Compound & Space group & Functional & Softest optical mode frequency at q = 0 (negative if unstable) [1/cm] \\
\hline
Hf6PtAl2 & P-62m, #189 & PBEsol & 82.30 \\